DFT results

r²SCAN+rVV10 predicts that zinc phosphorus trisulfide (Zn2P2S6) in C2/m, monoclinic has a CV at 50 K of 54 J/(mol K), a CV at 100 K of 120 J/(mol K), a CV at 200 K of 186 J/(mol K), a CV at 298 K of 214 J/(mol K), a CV at 600 K of 239 J/(mol K) and a CV at 1000 K of 245 J/(mol K).
r²SCAN+rVV10 predicts that CsEuSiS4 in P212121 has a CV at 50 K of 56.0 J/(mol K), a CV at 100 K of 100.8 J/(mol K), a CV at 200 K of 140.7 J/(mol K), a CV at 298 K of 156.1 J/(mol K), a CV at 600 K of 169.4 J/(mol K) and a CV at 1000 K of 172.9 J/(mol K).
r²SCAN gives AgGaSSe in I212121, orthorhombic a CV at 50 K of 36.8 J/(mol K), a CV at 100 K of 63.6 J/(mol K), a CV at 200 K of 86.4 J/(mol K), a CV at 298 K of 93.2 J/(mol K), a CV at 600 K of 98.0 J/(mol K) and a CV at 1000 K of 99.2 J/(mol K).
r²SCAN gives As2KRh2 in I4/mmm, tetragonal a CV at 50 K of 37.0 J/(mol K), a CV at 100 K of 79.5 J/(mol K), a CV at 200 K of 109.5 J/(mol K), a CV at 298 K of 117.5 J/(mol K), a CV at 600 K of 123.0 J/(mol K) and a CV at 1000 K of 124.0 J/(mol K).